ZrCo3Al2 (P4/mmm); PBEsol+DMFT; electronic specific heat coefficient 10.950 mJ/(mol K²)